compound	symmetry	case	method	remark	result
TiNb5C4	C2/m	-	PBEsol+DMFT at 600 K with a fixed double counting	-	magnetic-ion share of the DMFT DOS at the gap edge where that share is smaller (0 if gapless or if a wide band sets the gap) 0.00 %
hexagonal Zr2Mo3Co	#194	-	r²SCAN + SOC	-	MAE per unit volume 0.18 MJ/m³; MAE 0.12 meV per magnetic atom
Wadsley–Roth Nb12WO33	-	-	DFT (r2SCAN)	-	largest electro-optic tensor element rij 11.1 pm/V; maximum n³r 126 pm/V; max. EO figure of merit n³r/εr (εr parallel to the field) 2.75 pm/V
tetragonal Hf2ON2	#139	self-trapped electron polaron	DFT (r2SCAN)	no self-trapped carrier was found	self-trapping energy 0.00 eV
CaNi3AlB	P6/mmm	-	DFT (r2SCAN)	-	NN Ni–B separation 2.00 Å; NN Ni–Al separation 2.49 Å; NN Ca–Ni separation 2.92 Å; NN Ca–Al separation 3.01 Å
BaCaFeF7	P21/c	-	hybrid DFT (HSE06)	-	largest sphere-integrated Fe moment magnitude 4.08 μB; largest sphere-integrated F moment magnitude 0.11 μB
tetragonal YPd7P2	#139	-	DFT (r2SCAN)	-	ρλ along the worst axis 28.9 ×10⁻¹⁶ Ω m²
trigonal MnPdRhO6	#163	-	DFT (r2SCAN)	-	PDOS(EF) of manganese 3d orbitals per eV per atom of Mn 0.13; PDOS(EF) of palladium 4d orbitals per eV per atom of Pd 0.19; PDOS(EF) of rhodium 4d orbitals per eV per atom of Rh 0.95; PDOS(EF) of oxygen 2p orbitals per eV per atom of O 0.21